r²SCAN run on Fe6Ga (R-3m) finished: unit-cell volume (hexagonal axes, Z = 3) = 249.9 Å³
GGA-PBEsol run on Heusler SmCu2In (remark: not the ground state) finished: unit-cell volume (16 atoms) = 294.6 Å³
r2SCAN+rVV10 run on BaAgTeF (P4/nmm) finished: unit-cell volume = 195.8 Å³, number of formula units Z = 2
PET-OMat-S (machine-learned potential) run on PdFe (P-3m1) finished: unit-cell volume = 55.50 Å³, number of atoms in the cell = 4
GGA-PBE run on Ca4CI4 (I4/mmm) finished: unit-cell volume = 541.7 Å³, number of formula units Z = 2
r²SCAN run on lithium phosphate (Li3PO4) (P-43n) finished: unit-cell volume = 151.4 Å³, number of atoms in the cell = 16
DFT-LDA run on WMn2GaB4 (Pmmm) finished: unit-cell volume (Z = 1) = 70.34 Å³, volume per atom = 8.793 Å³
MACE-MPA-0 (machine-learned potential) run on Sr2CrMoO8 (I-4m2) finished: unit-cell volume = 406.6 Å³, number of atoms in the cell = 24
MACE-MPA-0 (machine-learned potential) run on LaPtNi3Pd (Imma) finished: unit-cell volume (24 atoms) = 391.5 Å³
B1WC run on SrMgIn2 (Fm-3m) finished: unit-cell volume (16 atoms) = 422.8 Å³
r²SCAN run on NaAlSiS4 (Cmcm) finished: unit-cell volume = 621.3 Å³, number of formula units Z = 4
PW91 run on orthorhombic nickel germanide (Pnma) finished: unit-cell volume (8 atoms) = 110.7 Å³
r2SCAN+rVV10 run on defect chalcopyrite zinc gallium telluride (I-4) finished: unit-cell volume (Z = 2) = 421.0 Å³
PBE+U run on YAl2Cu3O6 (C2/m) finished: unit-cell volume (Z = 2) = 287.9 Å³, volume per atom = 12.00 Å³
MACE-MPA-0 (machine-learned potential) run on BaCu2InSe3S (Cm) finished: unit-cell volume (Z = 2) = 409.6 Å³
r²SCAN run on Pd3Zn4 (R-3) finished: unit-cell volume (hexagonal axes, 42 atoms) = 587.6 Å³, volume per atom = 13.99 Å³